C8H10ClNO3 (No. 2) | r²SCAN+rVV10 shifted to the HSE06 gap | refractive index at 589 nm normal to the bc plane: 1.55 | RI at 589 nm (vibration direction 28° from b): 1.83 | refractive index at 47° from [001] at a wavelength of 589 nm: 2.16
MgCdSi2As4 (I-4) | DFT-r2SCAN | root mean square displacement (RMSD) of cadmium atoms along a single axis at 0 K: 4.5 pm | root mean square displacement (RMSD) of cadmium atoms along a single axis at 300 K: 12.0 pm